Crystal & Symmetry & Method & Neel point ignoring 4f magnetism [K] & MFA critical temperature neglecting the 4f magnetic moments [K] & Paramagnetic Curie temperature θ$_p$ with 4f moments omitted [K] & Magnon bandwidth [meV] & Largest spin-wave velocity [km/s] & Minimum spin-wave velocity [km/s] \\
\hline
orthorhombic Cu$_2$Er$_2$O$_5$ & Pna2$_1$ & r2SCAN+U & 23 & 60 & 56 & 59 & 2.3 & 0.76 \\